DFT results

With Boltzmann equation in PET-OMat, on a structure that the potential relaxed and DFT didn't, we obtain for CaCoLa2O6 in R-3 (temperature: 300) an avg. phonon linewidth/frequency (300 K, BTE, ML potential) of 4.31 %, a wave-like tunneling fraction of κL at 300 K from the Boltzmann transport equation with a machine learning potential of 18.47 %, a four-phonon scattering fraction for heat-carrying phonons at 300 K (BTE, MLIP) of 15.3 % and a phonon mean free path at 50% cumulative lattice thermal conductivity at 300 K (BTE, machine-learning potential) of 7.9 nm.